{"compound": "Au2FeSc3", "space_group": "P4/mmm", "method": "r²SCAN", "Neel temperature [K]": 810, "mean field temperature [K]": 1160, "Curie Weiss temperature [K]": 1020}
{"compound": "V9S8", "space_group": "P1", "system": "at 300 kelvin", "method": "r²SCAN", "frequency below which heat is carried (50%) [cm-1]": 62, "frequency below which heat is carried (90%) [cm-1]": 123}
{"compound": "AlInAs2(112) [P-4m2] [zincblende (110)] deposited on AlInP2(112) [P-4m2] [zincblende (110)], fit 2", "method": "r2SCAN+rVV10 with dielectric-dependent hybrid r2SCAN band edges", "remark": "not checked against measurements", "valence offset (film less substrate) [eV]": 0.55, "conduction offset (film less substrate) [eV]": -0.24}
{"compound": "CaRu2SiP", "space_group": "I4mm", "method": "r²SCAN", "bulk modulus [GPa]": 128}
{"compound": "C", "space_group": "Fd-3m", "system": "P_C–S_C pair", "method": "r²SCAN", "remark": "P_C–S_C(+3) may not be converged", "binding energy (positive if they attract) (P_C(+1) + S_C(+2) → P_C–S_C(+3)) [eV]": -3.25}
{"compound": "VMnMg30O32", "space_group": "P4/mmm", "method": "r2SCAN+U", "net moment [μB/atom]": 0.0}
{"compound": "AlAs(110) [F-43m] deposited on AlInP2(100) [P-4m2] [zincblende (110)], fit 2", "method": "r2SCAN+rVV10", "remark": "not checked against measurements", "valence offset (film less substrate) [eV]": 0.11, "conduction offset (film less substrate) [eV]": -0.02}
{"compound": "ZrHfN", "space_group": "P3m1", "method": "r²SCAN", "volume [Å³/atom]": 16}
{"compound": "GeSc2STe3", "space_group": "R3m", "system": "under biaxial strain of -1% in the (0001) plane", "method": "rVV10", "lowest optical phonon at the zone centre (negative if imaginary) [cm⁻¹]": 32.83}
{"compound": "non-crystalline SiO2", "system": "C_Si center, site average", "method": "HSE06", "remark": "this method failed its lab check; a learned potential made the glass; HSE06 spreads holes too much in silica", "effective correlation energy U (charge -1) [eV]": -0.76}
{"compound": "TaInSr2O6", "space_group": "P2_1/c", "method": "r²SCAN", "bulk over shear modulus": 2.02, "longitudinal sound speed [km/s]": 6.18, "transverse sound speed [km/s]": 3.38, "mean sound speed [km/s]": 3.77, "Debye temperature [K]": 472, "minimum lattice thermal conductivity [W/(m K)]": 1.3}
{"compound": "InPdBa4", "space_group": "C2/c", "method": "r²SCAN", "resistivity times mean free path along worst axis [×10⁻¹⁶ Ω m²]": 84.3, "spin polarisation of current [%]": 4}